## YCoNiSi2 (I-4m2)
DFT-HSE06 results
calculated band gap: 0.00 eV